First-principles data

When Na2LiGa3S3Se3 [P31m, #157] is calculated with GGA-PBE, the unit-cell volume is 240.8 Å³ and the number of atoms in the cell is 12. We ran GGA-PBEsol on AuBr3 [R-3m, #166] and found that its unit cell volume (hexagonal axes) is 352.9 Å³, its number of atoms in the cell is 12 and its volume per atom is 29.41 Å³. When Ti2CoNiGe2 [Pmn21, #31] is calculated with GGA-PBE, the volume of the conventional unit cell is 167.5 Å³ and the number of atoms in the cell is 12. We ran r2SCAN meta-GGA on Zr3Ru2IrGa3 [P-62m] and found that its unit-cell volume is 152.5 Å³ and its number of atoms in the cell is 9. We ran r2SCAN meta-GGA on Ru4Al3Si [Pmmm] and found that its cell volume V is 103.8 Å³ and its number of formula units Z is 1. We ran PET-OMAD-S (machine-learned potential) on KYCu10 [P6/mmm, #191] and found that its volume of the unit cell is 176.4 Å³ and its number of formula units Z is 1. When KLu2NbO6 [C2/m, #12] is calculated with MACE-MPA-0 (machine-learned potential), the unit cell volume (Z = 4) is 551.3 Å³. When Ti5C4 [I4/m, #87] is calculated with GFN1-xTB (tight binding), the unit cell volume (18 atoms) is 195.1 Å³.